Computed values

stannous chlorofluoride [Pnma, #62] by r2SCAN+rVV10 => B/G 1.76, v_l 2.89 km s⁻¹, v_t 1.64 km s⁻¹, average speed of sound 1.82 km s⁻¹, Θ_D 194 K, minimum phonon thermal conductivity 0.44 W/(m K)
CsLi₂Sb [Fm3̄m, #225] by DFT-HSE06 => calculated E_g^dir 1.73 eV
melt-quenched amorphous WNiBP (atomic ratio W:Ni:B:P = 40:25:10:25) by DFT-r2SCAN (remark: a learned potential made the glass) => density d 12.2 g/cm3
NiGa₂Al [P2₁/m, #11], neutral Al vacancy, vs. pure elements, 24 atoms/cell by r2SCAN-L (remark: doubtful: it includes the strain energy of another functional's geometry) => defect formation energy 0.65 eV
CsCdPuTe₃ [Cmcm, #63] by r2SCAN+rVV10 => local magnetic moment on Pu 5.00 μB
Pd(001) on MgTiO3(10−14) (ilmenite structure) by r2SCAN+rVV10 with HSE06 band edges => electron injection barrier 1.78 eV
Bi4V2O11 [P1] by r2SCAN+rVV10 => electron effective mass m* 5.40 m₀
NbVMn₄ [F4̄3m, #216] by DFT-r2SCAN => smallest manganese–manganese separation d_min 2.43 Å, first-neighbor distance r(Nb–Mn) 2.87 Å, first-neighbor distance r(V–Mn) 2.87 Å
TlBa₂CuO₅ [P4/mmm, #123] by DFT-r2SCAN => spin contribution to the total magnetic moment with SOC 0.40 μB per formula unit
FeCu₅Ga₂ [P4/mmm, #123] by DFT-r2SCAN => Fe 3d orbital occupancy per atom 6.8, occupied Fe 3d band centre relative to E_F -2.67 eV, Cu 3d orbital occupancy per atom 9.7, occupied Cu 3d band centre relative to E_F -3.41 eV, Ga 4s orbital occupancy per atom 1.3, occupied Ga 4s band centre relative to E_F -7.41 eV
glassy InGaZnO₄, Ga vacancy, site average by DFT-HSE06 (remark: this method failed its lab check; a learned potential made the glass) => Hubbard correlation energy U_eff of the center with charge -2 -0.54 eV
Cu₆BiPS₈ [F4̄3m, #216] by DFT-r2SCAN => ρ_calc 4.849 g/cm3, average nearest-neighbor distance ⟨d_NN⟩ 2.232 Å, cell length a 10.63 Å, Bi–neighbour distance averaged over the 4 closest atoms 2.519 Å, P–neighbour distance averaged over the 4 closest atoms 2.164 Å